First-principles data

cubic Tl2TiCl6 (Fm-3m, no. 225) was studied in r2SCAN+rVV10, where its volume equals 25.4 Å³/atom. Within PET-OMAD-S (machine-learned potential), Ba2HfO4 (I4/mmm) is found to have a volume of 16.4 Å³/atom.